First-principles data

Task: estimate the DFT-r2SCAN result for AuPd [Pm-3m].
Answer: unit cell volume 32.54 Å³ and number of formula units Z 1

Task: estimate the DFT-r2SCAN result for BiGa2In8 [C2/m].
Answer: unit cell volume (Z = 2) 568.5 Å³

Task: estimate the DFT-r2SCAN result for RhAg24Sb7O32 [P1].
Answer: unit cell volume (Z = 1) 883.8 Å³ and volume per atom 13.81 Å³

Q: What does DFT-PBEsol give for AlZn2Hf [P4/mmm]?
A: The unit cell volume is 63.48 Å³ and the number of formula units Z is 1.

Task: estimate the DFT-PBEsol result for WYN3 [C2/m].
Answer: unit cell volume (20 atoms) 283.0 Å³

Q: What does r²SCAN+rVV10 give for TlCsI4 [P21/c]?
A: The unit cell volume (24 atoms) is 1103 Å³.

Q: What does DFT-r2SCAN give for Ca5Ba6 [Immm]?
A: The unit cell volume (22 atoms) is 1249 Å³ and the volume per atom is 56.79 Å³.

Q: What does DFT-PBEsol give for delta-SnAu [P63/mmc]?
A: The unit cell volume (Z = 2) is 90.11 Å³ and the volume per atom is 22.53 Å³.

Q: What does SCAN+rVV10 give for hafnium pentatelluride (HfTe5) [Cmcm]?
A: The unit cell volume is 796.1 Å³ and the number of atoms in the cell is 24.

Task: estimate the LAK result for Ru2CuAl [P4/mmm].
Answer: unit cell volume 53.36 Å³ and number of atoms in the cell 4

Task: estimate the HISS result for CoBaS2O8 [C2/m].
Answer: unit cell volume (24 atoms) 337.3 Å³

Q: What does r²SCAN+rVV10 give for ThYN2 [I41/amd]?
A: The unit cell volume is 255.7 Å³ and the number of formula units Z is 4.

Q: What does DFT-PBEsol give for La2Si3 [Imm2]?
A: The unit cell volume is 242.1 Å³ and the number of formula units Z is 2.

Q: What does HISS give for Mg2Hg4SeTe5 [Cm]?
A: The unit cell volume is 793.9 Å³ and the number of atoms in the cell is 24.

Task: estimate the MACE-MPA-0 (machine-learned potential) result for TiZrGe2 [Pmmn].
Answer: unit cell volume 141.8 Å³ and number of formula units Z 2

Q: What does DFT-r2SCAN give for AgCuCa4N2 [Amm2]?
A: The unit cell volume (16 atoms) is 314.1 Å³.